First-principles data

When Sr2MgAg3Sn4 intermetallic in P-4m2, tetragonal is calculated with DFT (r2SCAN), the optical dielectric constant (real part, 633 nm) is 2.0 and the imaginary dielectric function ε2(633 nm) is 9.8.
We ran DFT (r2SCAN) on V2Ni3Ru3 in Pmmm and found that its shear modulus of elasticity is 132 GPa, its Young's modulus of elasticity is 341 GPa, its transverse contraction ratio is 0.29, its ρ_calc is 9.91 g/cm³, its B is 268 GPa and its AU is 0.93.
When niobium vanadium silicide (Nb4VSi3) in I4/mcm, tetragonal is calculated with DFT (r2SCAN), the EFG tensor eigenvalue Vzz for Nb is -1.56 ×10²¹ V/m², the η of the EFG at Nb is 0.78, the abs(CQ) for Nb is 12.1 MHz, the highest ν_NQR(Nb) is 1.91 MHz, the EFG tensor eigenvalue Vzz for V is -4.29 ×10²¹ V/m² and the η of the EFG at V is 0.00.
We ran r2SCAN+U+rVV10 on sodium iron chloride (Na5FeCl8) in Cmmm, orthorhombic and found that its energy above the ground-state hull is 9 meV/atom and its ρ_calc is 2.26 g/cm³.
We ran hybrid DFT (HSE06) on RbAcTe2 in P63/mmc and found that its lowest zone-center optical phonon frequency (negative if imaginary) is 21.34 1/cm.
When rubidium lithium hafnium fluoride (RbLiHfF6) in P-31c, trigonal is calculated with DFT (r2SCAN), the Rb 4p orbital occupancy per atom is 6.0, the centroid of the occupied Rb 4p PDOS (E_VBM = 0) is -5.83 eV, the Hf 5d orbital occupancy per atom is 1.5, the centroid of the occupied Hf 5d PDOS (E_VBM = 0) is -1.98 eV, the F 2p orbital occupancy per atom is 5.6 and the centroid of the occupied F 2p PDOS (E_VBM = 0) is -0.93 eV.
When barium chromium ruthenium oxide (Ba2CrRuO6) in P63mc, hexagonal is calculated with DFT (r2SCAN), the largest site-resolved magnetic moment is 1.86 μ_B and the saturation magnetization is 0.35 T.
When As1 Ba1 Ni2 Sb1 in P4/nmm, tetragonal is calculated with DFT (r2SCAN), the optical dielectric constant (real part, 633 nm) is -2.3 and the imaginary dielectric function ε2(633 nm) is 7.9.
We ran DFT (r2SCAN) on calcium copper silicide (Ca2Cu2Si3) in Cmcm, orthorhombic and found that its average Bader charge of Ca is 1.35 e, its average Bader charge of Cu is -0.25 e and its average Bader charge of Si is -0.73 e.
When alpha-quartz-type GaAsO4 in P3121 is calculated with DFT (r2SCAN), the ρ_calc is 4.19 g/cm³, the energy relative to competing phases is -56 meV/atom and the cohesion energy is 4.45 eV per atom. Measurements on it find a density of 4.2 g/cm³ (hexagonal, calculated from X-ray cell).
We ran r2SCAN+U on As1 Cr1 O6 V1 in P42nm, tetragonal and found that its Néel temperature is 91 K, its T_MFA is 179 K, its paramagnetic Curie–Weiss temperature is -34 K, its magnon bandwidth is 91 meV, its max. magnon speed is 11 km s⁻¹ and its magnon velocity (minimum) is 6.6 km s⁻¹.
When the H_As defect in zinc-blende GaAs in F-43m, cubic (under the most favorable growth conditions for the defect) is calculated with r2SCAN with HSE06 band edges, the formation energy at the VBM for charge state -4 is 8.51 eV.
When NaCl-type NdBi(110) surface (NdBi-terminated, with NdBi beneath) is calculated with r2SCAN+rVV10, the surface energy σ is 1.15 J m-2.
We ran DFT (r2SCAN) on B2 Ca1 Ir1 O6 in R-3, rhombohedral and found that its elastic stiffness constant C15 is -14.2 GPa.
We ran r2SCAN+rVV10 on Fr2U3S6 in C2/m and found that its computed energy band gap is 0.00 eV.
When Y5Al intermetallic in Cmmm, orthorhombic is calculated with DFT (r2SCAN), the PDOS(EF) of yttrium 4d orbitals per eV per atom of Y is 1.10 and the PDOS(EF) of aluminum 3p orbitals per eV per atom of Al is 0.30.
We ran r2SCAN shifted to the HSE06 gap on Ga2 Ge1 O4 in Ama2, orthorhombic and found that its refractive index na at 589 nm is 1.89, its index of refraction along b at a wavelength of 589 nm is 1.86 and its n (E ∥ c, λ = 589 nm) is 1.94.
When TaIrRhIn intermetallic in I-4m2, tetragonal is calculated with rSCAN, the E_form is -0.51 eV per atom.
We ran DFT (r2SCAN) on FeCo5Ni2 intermetallic in I4/mmm, tetragonal and found that its bulk modulus B0 is 206 GPa.
We ran DFT (r2SCAN) on Al1 B1 Cu2 Se4 in I-4, tetragonal and found that its Cu RMS displacement per axis at 298 K is 0.117 Å, its Al RMS displacement per axis at 298 K is 0.089 Å, its B RMS displacement per axis at 298 K is 0.087 Å and its Se RMS displacement per axis at 298 K is 0.084 Å.
When the (001) facet of barium germanide (BaGe) in Cmcm, orthorhombic (terminated by half a plane of BaGe, with BaGe beneath) is calculated with DFT (r2SCAN), the surface energy σ is 0.55 J m-2.
When gold tin antimonide (AuSnSb) in P213, cubic is calculated with sX-LDA, the computed energy band gap is 0.00 eV.
We ran DFT (r2SCAN) on hafnium nitride (Hf2N) in P-3m1, trigonal and found that its reflectance (λ = 450 nm) is 42 %, its reflectance (λ = 550 nm) is 43 %, its reflectance (λ = 633 nm) is 41 % and its reflectance (λ = 650 nm) is 41 %.
We ran HSE06 + spin-orbit coupling on the interface of InGaAs (In fraction 0.9375) with InAsP (P fraction 0.1875) grown on GaSb(001) and found that its conduction-band edge of the second layer above that of the first layer is 0.090 eV, its valence-band edge of the first layer above that of the second layer is 0.063 eV, its computed band gap of the first layer is 0.241 eV and its computed band gap of the second layer is 0.393 eV.